compound, space group, theory, result
Bi₂Ba₅OSe, "P4/mmm, no. 123", HSE06, volume of the unit cell (9 atoms) 341.1 Å³
Y4P2Te, R-3m, r2SCAN+rVV10, "volume of the unit cell (hexagonal axes, Z = 3) 559.2 Å³; volume per atom 26.63 Å³"
MgZn2Te3, Imm2, LDA, volume of the unit cell (Z = 2) 346.2 Å³
normal spinel SnMg₂O₄, -, PBEsol+D3(BJ), volume of the unit cell (Z = 8) 619.9 Å³
NbZrPb₂O₆, "R3m, no. 160", SevenNet-0 (machine-learned potential), volume of the unit cell (hexagonal axes) 437.6 Å³; number of atoms in the cell 30
CaSc2ThHfN5, Cm, r²SCAN, volume of the unit cell (Z = 2) 265.8 Å³; volume per atom 13.29 Å³
LaPTe, "P2₁/m, no. 11", r2SCAN+rVV10, volume of the unit cell (6 atoms) 164.3 Å³
AlAg₈, "I4/mmm, no. 139", MACE-MPA-0 (machine-learned potential), volume of the unit cell 318.0 Å³; number of formula units Z 2